Calculated properties

crystal & symmetry & method & remark & result \\
\hline
Zn2AgMgSe4 & Fmm2 & r2SCAN meta-GGA & - & conventional cell volume (Z = 4) 780.9 Å³ \\
gamma-InSe & R3m & PET-MAD-S 1.6+D3(BJ) (machine-learned potential) & - & conventional cell volume (hexagonal axes) 350.8 Å³; number of atoms in the cell 12; volume per atom 29.23 Å³ \\
Ru5TaSi4 & P4/mmm & r²SCAN+SOC & - & conventional cell volume (Z = 1) 129.9 Å³ \\
PtCo2CrN & P4/mmm & r2SCAN meta-GGA & doubtful & conventional cell volume 56.78 Å³; number of atoms in the cell 5 \\